r2SCAN gives YAg7Ga5 (space group No. 44) a nearest neighbours (Ga–Ga) of 2.63 Å, a nearest neighbours (Ag–Ga) of 2.67 Å, a nearest neighbours (Ag–Ag) of 2.83 Å and a nearest neighbours (Y–Ag) of 3.13 Å.